Calculated properties

barium hexafluorostannate (R-3) / r2SCAN+rVV10 / conventional cell volume (hexagonal axes): 340.8 Å³ / number of atoms in the cell: 24 / volume per atom: 14.20 Å³